Calculated properties

| Compound | Space group | Theory | Result |
|---|---|---|---|
| trigonal La6Co2Mn | P-31m, #162 | GGA-PBEsol | cell volume (9 atoms) 255.5 Å³; volume per atom 28.39 Å³ |
| monoclinic Al2Ge2O7 | C2/c, #15 | SevenNet-l3i5 (machine-learned potential) | cell volume V (44 atoms) 523.8 Å³ |